Computed values

Calculations on PdPtSi (#62) with DFT-r2SCAN yield a states at the Fermi level of 0.18 per eV per atom.

With DFT-r2SCAN, we obtain for Ca5Pd2 (C2/c) a states at the Fermi level of 0.57 per eV per atom.

Calculations on CaWB4 (Pbam) with DFT-r2SCAN yield a states at the Fermi level of 0.081 per eV per atom.

With DFT-r2SCAN, we obtain for CeIr2Zn20 (#227) a states at the Fermi level of 0.34 per eV per atom.

With r2SCAN+rVV10, we obtain for moncheite (PtTe2) a states at the Fermi level of 0.40 per eV per atom.

With DFT-r2SCAN, we obtain for Ca2LaSnN (P4/mmm) a states at the Fermi level of 0.025 per eV per atom.

With DFT-r2SCAN, we obtain for CaHf2Rh3 (#123) a states at the Fermi level of 0.51 per eV per atom.

Calculations on NiPdB (#43) with DFT-r2SCAN yield a states at the Fermi level of 0.39 per eV per atom.

With DFT-r2SCAN, we obtain for Fe6NiRh (Cmmm) a states at the Fermi level of 0.44 per eV per atom.

With DFT-r2SCAN, we obtain for TaNbSi4 (C2/m) a states at the Fermi level of 0.27 per eV per atom.

Calculations on YNiGa (Pnma) with DFT-r2SCAN yield a states at the Fermi level of 0.60 per eV per atom.

With DFT-r2SCAN, we obtain for Ta3Nb3B4 (#38) a states at the Fermi level of 0.25 per eV per atom.

Calculations on Ca4AuSnN2 (#38) with DFT-r2SCAN yield a states at the Fermi level of 0.21 per eV per atom.

With r2SCAN+U, we obtain for Sr3YCo2O8 (#6) a states at the Fermi level of 0.056 per eV per atom.

With r2SCAN+rVV10, we obtain for Pd2ZrTe3 (#11) a states at the Fermi level of 0.65 per eV per atom.

With DFT-r2SCAN, we obtain for TiNiGe (Pnma) a states at the Fermi level of 0.12 per eV per atom.